Simulation summary

According to PET-OMat-S (machine-learned potential), niobium(III) nitride (NbN) in P6_3mc has a unit cell volume of 53.74 Å³ and a number of atoms in the cell of 4.
At the r2SCAN+U level, Mg2ScUO6 in R3 shows a unit cell volume (hexagonal axes, 30 atoms) of 356.4 Å³.
At the PBEsol level, CrPt5 in Cmmm shows a unit cell volume of 174.9 Å³ and a number of formula units Z of 2.
According to r2SCAN, Ca7Mg3 in C2/m has a unit cell volume of 721.4 Å³ and a number of formula units Z of 2.
According to r2SCAN, SrOsIrSe6 in P312 (remark: doubtful: it relaxed to a cell whose proportions differ from the given one's by over 8%) has a unit cell volume (9 atoms) of 221.3 Å³.
At the N12 level, Sr2SH2 in I4/mmm shows a unit cell volume (10 atoms) of 183.1 Å³.
At the GFN1-xTB (tight binding) level, carborundum (SiC) in R-3m shows a unit cell volume (hexagonal axes) of 290.6 Å³, a number of formula units Z of 12 and a volume per atom of 12.11 Å³.
At the LAK level, rock-salt scandium(III) nitride in Fm-3m shows a unit cell volume of 92.97 Å³ and a number of atoms in the cell of 8.
At the PBE level, Na2BaMgP2O8 in P-3 shows a unit cell volume (Z = 1) of 175.4 Å³ and a volume per atom of 12.53 Å³.
According to r2SCAN0, AgSbSiO5 in C2/c has a unit cell volume (Z = 4) of 382.4 Å³.
According to r2SCAN, WGa9 in Cmme has a unit cell volume (Z = 12) of 2424 Å³ and a volume per atom of 20.20 Å³.
According to PBE, VFe2 in I4/mmm has a unit cell volume (6 atoms) of 71.82 Å³.